Simulation summary

compound	space group	theory	result
rhombohedral BaRh₂Cu	R3̄m	PET-OMAD-S (machine-learned potential)	volume of the conventional unit cell (hexagonal axes, Z = 3) 265.8 Å³
tetragonal KTaWO₆	P4₁	r²SCAN	volume of the conventional unit cell (Z = 4) 560.5 Å³
monoclinic Y₄FeIn	C2/c	r²SCAN	conventional cell volume (Z = 4) 667.2 Å³; volume per atom 27.80 Å³
L12 LaPd₃	-	AM05	unit cell volume 71.28 Å³; number of formula units Z 1
tetragonal La₂Bi₂O₄IBr₃	I4mm	HSE06+D3	cell volume V 558.5 Å³; number of formula units Z 2; volume per atom 23.27 Å³
hexagonal HfSe	P6̄m2	r²SCAN	unit cell volume (Z = 1) 38.66 Å³
hexagonal TiPdGe	P6̄2m	rev-vdW-DF2	cell volume (Z = 3) 142.2 Å³
monoclinic Ga₈Al₄AsPSb₁₀	Cm	PBEsol	cell volume V (48 atoms) 1322 Å³; volume per atom 27.55 Å³
PtCu3	Pm-3m	BLYP	volume of the unit cell (Z = 1) 54.49 Å³; volume per atom 13.62 Å³
trigonal GaAl₆BN₈	P3m1	r²SCAN	unit cell volume (16 atoms) 160.2 Å³
orthorhombic MnFe₁₄Si	Cmmm	PBEsol	unit cell volume 344.4 Å³; number of atoms in the cell 32; volume per atom 10.76 Å³
cubic YC₆	Pm3̄m	SCAN	unit cell volume (7 atoms) 67.21 Å³
orthorhombic MoB₄ (molybdenum tetraboride)	Immm	PBE	cell volume V 85.79 Å³; number of atoms in the cell 10
D03 Fe₃Co	-	r²SCAN	conventional cell volume (Z = 4) 182.4 Å³; volume per atom 11.40 Å³
CuMgScS3	R3m	r2SCAN+rVV10	cell volume (hexagonal axes) 645.8 Å³; number of atoms in the cell 36
Sc3InBi2O4	Amm2	MACE-MPA-0 (machine-learned potential)	unit cell volume 366.6 Å³; number of formula units Z 2
InBiO4	P2/c	PBEsol	conventional cell volume (12 atoms) 157.1 Å³; volume per atom 13.09 Å³
NaF	Cmcm	r2SCAN+rVV10	cell volume 2000 Å³; number of formula units Z 72
tetragonal BaAl₄	I4/mmm	PBE+D3	unit-cell volume 232.4 Å³; number of formula units Z 2
hexagonal VSn	P6/mmm	PET-OMAD-S (machine-learned potential)	unit cell volume 114.8 Å³; number of atoms in the cell 6
orthorhombic Fe₃Co₃Pt₂	Fmmm	EAM (force field)	unit-cell volume (Z = 4) 379.4 Å³
Ra2SbSe	C2/m	r²SCAN	unit cell volume (16 atoms) 675.4 Å³; volume per atom 42.21 Å³
cubic YHf₃Ir₂	Fd3̄m	r²SCAN	unit cell volume 2010 Å³; number of formula units Z 16
hexagonal BaAuSi	P6₃/mmc	r²SCAN	unit-cell volume (6 atoms) 163.0 Å³